Computed values

Calculations on the 237Np Mössbauer spectrum of Na4Np3TaN8 (space group R-3m) with r2SCAN yield an isomer shift at Np nuclei (NpAl2 standard) of -30 mm/s. Calculations on the 237Np nuclear gamma resonance (NGR) spectrum of Ca2 Li1 N4 Np1 (space group No. 139) with r2SCAN yield an isomer shift at Np nuclei (NpAl2 standard) of -65 mm/s. Calculations on the 237Np nuclear gamma resonance (NGR) spectrum of Cs1 F6 Np1 Tl1 (space group No. 149) with r2SCAN yield an isomer shift at Np nuclei (NpAl2 standard) of -7 mm/s. With r2SCAN, we obtain for the 237Np Mössbauer spectrum of Na2NpTeO7 (space group Ama2) an isomer shift at Np nuclei (NpAl2 standard) of -54 mm/s. Calculations on the 237Np nuclear gamma resonance (NGR) spectrum of K4 Np1 S8 Y3 (space group No. 166) with r2SCAN+rVV10 yield an isomer shift at Np nuclei (NpAl2 standard) of 20 mm/s. Calculations on the 237Np nuclear gamma resonance (NGR) spectrum of Ce2 Hf1 N6 Np1 (space group No. 14) with r2SCAN yield an isomer shift at Np nuclei (NpAl2 standard) of -57 mm/s. With r2SCAN+rVV10, we obtain for the 237Np nuclear gamma resonance (NGR) spectrum of Ac1 Np2 Te6 Tl3 (space group No. 12) an isomer shift at Np nuclei (NpAl2 standard) of 24 mm/s. Calculations on the 237Np nuclear gamma resonance (NGR) spectrum of Br6 I2 Np1 Rb1 (space group No. 2) with r2SCAN+rVV10 yield an isomer shift at Np nuclei (NpAl2 standard) of -18 mm/s. With r2SCAN+rVV10, we obtain for the 237Np Mössbauer spectrum of K2CaNpSe4 (space group P2/m) an isomer shift at Np nuclei (NpAl2 standard) of 0.00 mm/s.